DFT results

Formula, Symmetry, measured, Functional, K_0 [GPa]
tetragonal W-Ir-Pd compound W2Ir9Pd, "P4/mmm, No. 123", -, r²SCAN, 350
layered LiTiO2, -, -, r²SCAN, 131
FeRh4ZnIn2, P4/mmm, -, r²SCAN, 188
monoclinic Ti-Ir compound Ti5Ir, "C2/m, No. 12", -, r²SCAN, 146
tetragonal In4GaP5 (indium gallium phosphide), "I-4, No. 82", -, LDA, 75
Heusler Ir2MnGa, -, -, r²SCAN, 238
chalcopyrite AgInS2, I-42d, bulk modulus = 54.1 GPa (chalcopyrite), r2SCAN+rVV10, 62
monoclinic GdY15O24 (gadolinium yttrium oxide), "C2, No. 5", -, r²SCAN, 148
cubic perovskite NdAlO3, Pm-3m, -, r²SCAN, 219
VRu8, I4/mmm, -, PET-OMat-S (machine-learned potential), 278
monoclinic Sc-Ni-Zn compound Sc3Ni4Zn2, "C2/m, No. 12", -, r²SCAN, 116
TaAs, P-6m2, -, r²SCAN, 185
orthorhombic Ba-Sr-In compound Ba2SrIn3, "Cmmm, No. 65", -, r²SCAN, 27
triclinic Cl4 Co1 F2 Sn1, "P-1, No. 2", -, SevenNet-0 (machine-learned potential), 25
monoclinic YGa3Si (yttrium gallium silicide), "C2/m, No. 12", -, r²SCAN, 71
gallium(III) antimonide (GaSb), -, bulk modulus = 56.3 GPa (zincblende), BEEF-vdW, 40
B2 PdBe, Pm-3m, -, GGA-PBEsol, 195
monoclinic Ir1 S1 Si1, "P2_1/c, No. 14", -, r²SCAN, 170
rhombohedral Cu1 Hf1 N1 S1, "R-3m, No. 166", -, r²SCAN, 153
tetragonal Ni6AlSi (nickel aluminum silicide), "P4/mmm, No. 123", -, r²SCAN, 218
tetragonal Cu2 Fe1 Se4 Si1, "I-42m, No. 121", -, r²SCAN, 72
tetragonal Ta-V-Mn compound TaVMn2, "P4/mmm, No. 123", -, r²SCAN, 253
triclinic In2(N2H6)F8·2H2O, "P-1, No. 2", -, r2SCAN+rVV10, 54
PrAgSb2, P4/nmm, -, r2SCAN+rVV10, 71
Sc3Mg2AlB12, P6/mmm, -, r²SCAN, 181
monoclinic As3 Cd2 Sb1, "C2, No. 5", -, r2SCAN+rVV10, 42
monoclinic Ag-Ir-Pt-Al compound AgIrPt4Al8, "P2/m, No. 10", -, PET-OMat-S (machine-learned potential), 148
trigonal Ga3 S3 Se1 Te2 Tl3, "P31m, No. 157", -, SevenNet-0+D3(BJ) (machine-learned potential), 25
tetragonal LaAgAlSi2 (lanthanum silver aluminum silicide), "I4mm, No. 107", -, PET-OMat-S (machine-learned potential), 81
orthorhombic Ca-Pd-Zn compound Ca2Pd5Zn5, "Pmmm, No. 47", -, r²SCAN, 102
U3Ru2RhSn3, P-6, -, PET-OMat-S (machine-learned potential), 125
hexagonal Se1 Te2, "P6_3mc, No. 186", -, r2SCAN+rVV10, 28